DFT results

With r2SCAN, we obtain for Al₂Na₂S₃Te (C2, no. 5) a mean distance from Al to its 3 nearest neighbours of 2.258 Å.